First-principles data

Formula & Space group & Method & Unit cell volume [Å³] & Number of atoms in the cell \\
\hline
Mg2Ge & Pnma & PBEsol & 238.4 & 12 \\